First-principles data

We ran r2SCAN meta-GGA on Nb2PtBe2 (P4/mbm, tetragonal) and found that its occupation n_4d per Nb atom is 4.1, its occupied Nb 4d band center relative to the Fermi level is -2.31 eV, its occupation n_5d per Pt atom is 8.6 and its occupied Pt 5d band center relative to the Fermi level is -4.20 eV.

When SrAuScTe3 (Pnma) is calculated with r²SCAN+rVV10, the occupation n_5p per Te atom is 4.8 and the occupied Te 5p band center relative to the valence band maximum is -2.83 eV.

We ran r²SCAN+rVV10 on Cs2CeScSe4 (P-3m1) and found that its occupation n_5p per Cs atom is 6.0, its occupied Cs 5p band center relative to the valence band maximum is -9.75 eV, its occupation n_5d per Ce atom is 1.8, its occupation n_4f per Ce atom is 1.2, its occupied Ce 4f band center relative to the valence band maximum is -0.30 eV and its occupation n_3d per Sc atom is 1.5.

We ran r²SCAN+rVV10 on C8H11CdN9O10 (P-1, triclinic) and found that its occupation n_4d per Cd atom is 10, its occupied Cd 4d band center relative to the valence band maximum is -6.31 eV, its occupation n_2p per C atom is 2.2, its occupied C 2p band center relative to the valence band maximum is -5.50 eV, its occupation n_2p per O atom is 4.5 and its occupied O 2p band center relative to the valence band maximum is -3.40 eV.

We ran r²SCAN+rVV10 on SrIn3Bi3 (P21/m, monoclinic) and found that its occupation n_5s per In atom is 1.4, its occupied In 5s band center relative to the Fermi level is -4.72 eV, its occupation n_5p per In atom is 1.8, its occupation n_6s per Bi atom is 1.8, its occupied Bi 6s band center relative to the Fermi level is -10.92 eV and its occupation n_6p per Bi atom is 3.4.

When Tl3Ce3US8 (R-3m) is calculated with r²SCAN+rVV10, the occupation n_6s per Tl atom is 1.9, the occupied Tl 6s band center relative to the valence band maximum is -5.17 eV, the occupation n_6p per Tl atom is 0.9, the occupation n_5d per Ce atom is 1.7, the occupation n_4f per Ce atom is 1.2 and the occupied Ce 4f band center relative to the valence band maximum is -0.31 eV.

When LaYCo2Si4 (Amm2) is calculated with r2SCAN meta-GGA, the occupation n_3d per Co atom is 8.0, the occupied Co 3d band center relative to the Fermi level is -1.65 eV, the occupation n_3p per Si atom is 2.9 and the occupied Si 3p band center relative to the Fermi level is -3.36 eV.

When ScRhP (P-62m, hexagonal) is calculated with r2SCAN meta-GGA, the occupation n_3d per Sc atom is 2.0, the occupied Sc 3d band center relative to the Fermi level is -2.86 eV, the occupation n_4d per Rh atom is 8.3, the occupied Rh 4d band center relative to the Fermi level is -3.24 eV, the occupation n_3p per P atom is 3.8 and the occupied P 3p band center relative to the Fermi level is -4.68 eV.

We ran r2SCAN meta-GGA on La2Pd6As (C2/m, monoclinic) and found that its occupation n_5d per La atom is 2.0, its occupied La 5d band center relative to the Fermi level is -2.91 eV, its occupation n_4f per La atom is 0.2, its occupied La 4f band center relative to the Fermi level is -2.39 eV, its occupation n_4d per Pd atom is 9.2 and its occupied Pd 4d band center relative to the Fermi level is -3.03 eV.

We ran r²SCAN+rVV10 on Tl2Sc2TeS6 (C2/m) and found that its occupation n_6s per Tl atom is 1.9, its occupied Tl 6s band center relative to the valence band maximum is -4.37 eV, its occupation n_6p per Tl atom is 0.9, its occupation n_3d per Sc atom is 1.6, its occupation n_5s per Te atom is 1.9 and its occupied Te 5s band center relative to the valence band maximum is -11.19 eV.

When Gd3OSF5 (Pm) is calculated with r2SCAN meta-GGA, the occupation n_5d per Gd atom is 1.2, the occupied Gd 5d band center relative to the valence band maximum is -3.78 eV, the occupation n_4f per Gd atom is 7.1, the occupied Gd 4f band center relative to the valence band maximum is -3.18 eV, the occupation n_2p per O atom is 4.9 and the occupied O 2p band center relative to the valence band maximum is -1.64 eV.

When Y3Ni2Ge3 (Cmcm, orthorhombic) is calculated with r2SCAN meta-GGA, the occupation n_4p per Ge atom is 3.1 and the occupied Ge 4p band center relative to the Fermi level is -2.82 eV.

We ran r2SCAN meta-GGA on Pt9Cu2Au (P4/mmm, tetragonal) and found that its occupation n_5d per Pt atom is 9.0, its occupied Pt 5d band center relative to the Fermi level is -3.30 eV, its occupation n_3d per Cu atom is 9.7, its occupied Cu 3d band center relative to the Fermi level is -2.25 eV, its occupation n_5d per Au atom is 9.6 and its occupied Au 5d band center relative to the Fermi level is -4.51 eV.

When Pd4AuSb (C2/m) is calculated with r2SCAN meta-GGA, the occupation n_5p per Sb atom is 3.2 and the occupied Sb 5p band center relative to the Fermi level is -4.74 eV.

We ran r2SCAN meta-GGA on Mg3Ag4Ga4 (C2/m, monoclinic) and found that its occupation n_4d per Ag atom is 9.8, its occupied Ag 4d band center relative to the Fermi level is -5.55 eV, its occupation n_4s per Ga atom is 1.4, its occupied Ga 4s band center relative to the Fermi level is -6.54 eV, its occupation n_4p per Ga atom is 2.8 and its occupied Ga 4p band center relative to the Fermi level is -3.29 eV.

We ran r²SCAN+rVV10 on C15H10N2S (P-1, triclinic) and found that its occupation n_2p per C atom is 2.8, its occupied C 2p band center relative to the valence band maximum is -5.39 eV, its occupation n_1s per H atom is 0.7, its occupied H 1s band center relative to the valence band maximum is -6.57 eV, its occupation n_2p per N atom is 3.6 and its occupied N 2p band center relative to the valence band maximum is -5.18 eV.

We ran r2SCAN meta-GGA on Sc6WBi2 (P-62m, hexagonal) and found that its occupation n_6p per Bi atom is 4.1 and its occupied Bi 6p band center relative to the Fermi level is -3.04 eV.

When Ba2YCrO6 (Fm-3m) is calculated with r²SCAN+U, the occupation n_5p per Ba atom is 5.9, the occupied Ba 5p band center relative to the valence band maximum is -10.94 eV, the occupation n_4d per Y atom is 1.4, the occupied Y 4d band center relative to the valence band maximum is -2.86 eV, the occupation n_3d per Cr atom is 3.9 and the occupied Cr 3d band center relative to the valence band maximum is -3.73 eV.

We ran r2SCAN meta-GGA on Y3Ru2Ga4 (C2/m, monoclinic) and found that its occupation n_4p per Ga atom is 2.2 and its occupied Ga 4p band center relative to the Fermi level is -2.70 eV.

We ran r²SCAN+rVV10 on C13H15N5O2S (P-1) and found that its occupation n_2p per N atom is 3.5, its occupied N 2p band center relative to the valence band maximum is -5.23 eV, its occupation n_3p per S atom is 4.3 and its occupied S 3p band center relative to the valence band maximum is -1.46 eV.

We ran r2SCAN meta-GGA on Ba5Cu2 (C2/c, monoclinic) and found that its occupation n_5p per Ba atom is 6.0, its occupied Ba 5p band center relative to the Fermi level is -14.49 eV, its occupation n_3d per Cu atom is 9.9 and its occupied Cu 3d band center relative to the Fermi level is -2.73 eV.

When Sr2Ir2Ge2B (C2/m) is calculated with r2SCAN meta-GGA, the occupation n_5d per Ir atom is 8.1, the occupied Ir 5d band center relative to the Fermi level is -3.50 eV, the occupation n_4s per Ge atom is 1.6, the occupied Ge 4s band center relative to the Fermi level is -8.86 eV, the occupation n_4p per Ge atom is 3.2 and the occupied Ge 4p band center relative to the Fermi level is -3.13 eV.

We ran r2SCAN meta-GGA on Y2CSe (R3m, rhombohedral) and found that its occupation n_4d per Y atom is 1.8, its occupation n_2p per C atom is 3.4, its occupied C 2p band center relative to the valence band maximum is -0.79 eV, its occupation n_4p per Se atom is 4.7 and its occupied Se 4p band center relative to the valence band maximum is -2.70 eV.

When HfTiFe2Co2Al2 (P-4m2, tetragonal) is calculated with r2SCAN meta-GGA, the occupation n_5d per Hf atom is 3.3, the occupied Hf 5d band center relative to the valence band maximum is -2.80 eV, the occupation n_3d per Ti atom is 2.9, the occupied Ti 3d band center relative to the valence band maximum is -2.18 eV, the occupation n_3d per Fe atom is 7.1 and the occupied Fe 3d band center relative to the valence band maximum is -1.42 eV.